Computed values

With r2SCAN+U, we obtain for monoclinic Mo1 O6 Pb2 Ta1 (space group C2/m) a maximum local moment m<sub>max</sub> of 1.71 Bohr magnetons, a spontaneous magnetization of 0.00 T and a magnetic energy difference ΔE = E<sub>other</sub> − E<sub>FM</sub> (lowest-energy other order) of -28.8 meV per magnetic atom.